DFT results

crystal & space group & system & functional & energy relative to the unstrained cell [meV/atom] & mean in-plane stress, positive in tension [GPa] \\
\hline
Hg2Zn3SSe4 & R3m & +3.6% biaxial strain in the (11-20) plane & r2SCAN & 20.41 & 3.615 \\
alpha-PbO2-type GeO2 & - & -2% biaxial strain in the (010) plane & MS-B86bl & 12.84 & -9.132 \\